crystal	symmetry	system	theory	remark	result
AlCsO₂(111) surface	Fd-3m, cubic	-	band alignment in G0W0 (on r2SCAN's bands)	from the mean of two faces 1.7 eV apart; about 0.7 eV less on a face of like energy	surface ionisation energy by G0W0 6.29 eV; surface electron affinity by G0W0 at the most stable face -1.20 eV
argutite (GeO₂)	-	(110) surface plane	G0W0@r2SCAN, with the vacuum from r2SCAN	-	surface ionisation energy by G0W0 9.90 eV; surface electron affinity by G0W0 5.50 eV